We ran PET-OMat-S (machine-learned potential) on CuIrLa (P6̄m2, hexagonal) and found that its shear modulus (Hill average) is 18.66 GPa, its Young's modulus (Hill average) is 52.46 GPa, its elastic constant C11 is 144.2 GPa, its elastic constant C12 is 124.2 GPa, its elastic constant C13 is 58.35 GPa and its elastic constant C33 is 107.4 GPa.

We ran SevenNet-l3i5 (machine-learned potential) on Cr2Pt4NiPd (I4/mmm) and found that its shear modulus (Hill average) is 87.48 GPa, its Young's modulus (Hill average) is 230.8 GPa, its highest zone-centre vibration of the computed cell is 244.8 cm⁻¹, its energy of mixing from CrPt2Ni and CrPt2Pd in the P4/mmm structure is 18.42 meV/atom, its Poisson's ratio (Hill average) is 0.319 and its longitudinal speed of sound in a polycrystal is 4.658 km/s.

When ordered Ag₂Te₀.₇₅Se₀.₂₅ (P1, triclinic) is calculated with PET-OMAD-S+D3(BJ) (machine-learned potential), the shear modulus (Hill average) is 10.30 GPa, the Young's modulus (Hill average) is 29.24 GPa, the highest zone-centre vibration of the computed cell is 200.8 cm⁻¹, the energy of mixing from Ag2Te and Ag2Se in the P212121 structure is 4.463 meV/atom, the Poisson's ratio (Hill average) is 0.419 and the longitudinal speed of sound in a polycrystal is 2.848 km/s.

When SrPdCl6 (R-3) is calculated with DFT (PBEsol), the shear modulus (Hill average) is 9.03 GPa, the Young's modulus (Hill average) is 24.33 GPa, the elastic constant C11 is 38.83 GPa, the elastic constant C12 is 17.74 GPa and the elastic constant C13 is 20.23 GPa.

When TaLaSr₂O₆ (R3̄, rhombohedral) (at the lattice parameters of Ba₂LaTaO₆) is calculated with r2SCAN meta-GGA, the shear modulus (Hill average) is 51.19 GPa, the Young's modulus (Hill average) is 131.0 GPa, the elastic constant C11 is 183.7 GPa, the elastic constant C12 is 74.98 GPa and the elastic constant C13 is 51.68 GPa.

We ran PET-OMAD-S (machine-learned potential) on MgZrP2 (R-3m) and found that its shear modulus (Hill average) is 43.41 GPa, its Young's modulus (Hill average) is 111.4 GPa, its elastic constant C11 is 149.3 GPa, its elastic constant C12 is 45.54 GPa, its elastic constant C13 is 62.60 GPa and its elastic constant C33 is 132.4 GPa.

When Na₂RbOCl (P4/mbm, tetragonal) is calculated with MACE-MPA-0+D3(BJ) (machine-learned potential) (remark: doubtful), the shear modulus (Hill average) is 23.05 GPa, the Young's modulus (Hill average) is 57.36 GPa, the highest zone-centre vibration of the computed cell is 361.8 cm⁻¹, the Poisson's ratio (Hill average) is 0.244, the longitudinal speed of sound in a polycrystal is 5.095 km/s and the transverse speed of sound in a polycrystal is 2.963 km/s.

When Al₈NiCu₃ (Pm3̄m, cubic) is calculated with PET-OMat-S (machine-learned potential), the shear modulus (Hill average) is 39.49 GPa, the Young's modulus (Hill average) is 103.8 GPa, the elastic constant C11 is 139.6 GPa, the elastic constant C12 is 69.70 GPa, the elastic constant C44 is 42.87 GPa and the Poisson's ratio (Hill average) is 0.314.

We ran DFT (PBEsol) on Ca5PdAu4 (P4/mmm) and found that its shear modulus (Hill average) is 22.81 GPa, its Young's modulus (Hill average) is 60.37 GPa, its elastic constant C11 is 79.33 GPa, its elastic constant C12 is 47.16 GPa, its elastic constant C13 is 44.75 GPa and its elastic constant C33 is 80.97 GPa.

We ran PET-OMat-S (machine-learned potential) on Fe₆La₃SiGe₂ (C2/m, monoclinic) and found that its shear modulus (Hill average) is 36.41 GPa, its Young's modulus (Hill average) is 96.33 GPa, its highest zone-centre vibration of the computed cell is 387.3 cm⁻¹, its energy of mixing from LaFe2Si and LaFe2Ge in the R-3m structure is -0.056 meV/atom, its Poisson's ratio (Hill average) is 0.323 and its longitudinal speed of sound in a polycrystal is 4.544 km/s.

When Al₅In₂P₇ (R3m, rhombohedral) is calculated with PET-MAD-S 1.6 (machine-learned potential), the shear modulus (Hill average) is 40.55 GPa, the Young's modulus (Hill average) is 103.0 GPa, the elastic constant C11 is 136.1 GPa, the elastic constant C12 is 47.90 GPa, the elastic constant C13 is 38.77 GPa and the elastic constant C33 is 151.1 GPa.

When Ag₅AuY₆ (P2/m, monoclinic) is calculated with PET-OMat-S (machine-learned potential), the shear modulus (Hill average) is 27.22 GPa, the Young's modulus (Hill average) is 71.86 GPa, the Poisson's ratio (Hill average) is 0.320, the longitudinal speed of sound in a polycrystal is 3.748 km/s, the transverse speed of sound in a polycrystal is 1.930 km/s and the elastic Debye temperature is 222.9 K.

We ran PET-OMat-S (machine-learned potential) on InFeMn₆O₂ (Fm3̄m, cubic) and found that its shear modulus (Hill average) is 26.02 GPa, its Young's modulus (Hill average) is 69.52 GPa, its elastic constant C11 is 87.54 GPa, its elastic constant C12 is 62.04 GPa, its elastic constant C44 is 41.80 GPa and its Poisson's ratio (Hill average) is 0.336.

We ran r2SCAN meta-GGA on ordered Rb₀.₅Na₀.₅PbSb (Cm, monoclinic) and found that its shear modulus (Hill average) is 11.48 GPa, its Young's modulus (Hill average) is 29.18 GPa, its Poisson's ratio (Hill average) is 0.270, its longitudinal speed of sound in a polycrystal is 2.514 km/s, its transverse speed of sound in a polycrystal is 1.411 km/s and its elastic Debye temperature is 140.6 K.

When Pb3Cd2Se5 (R-3m) is calculated with MACE-MPA-0 (machine-learned potential), the shear modulus (Hill average) is 18.72 GPa, the Young's modulus (Hill average) is 49.78 GPa, the elastic constant C11 is 71.20 GPa, the elastic constant C12 is 38.38 GPa, the elastic constant C13 is 36.82 GPa and the elastic constant C33 is 71.80 GPa.

When ordered Cd₀.₂₅Mg₀.₇₅O (Cmmm, orthorhombic) is calculated with PET-OMAD-S (machine-learned potential), the shear modulus (Hill average) is 89.59 GPa, the Young's modulus (Hill average) is 224.6 GPa, the Poisson's ratio (Hill average) is 0.253, the longitudinal speed of sound in a polycrystal is 7.382 km/s, the transverse speed of sound in a polycrystal is 4.243 km/s and the elastic Debye temperature is 642.8 K.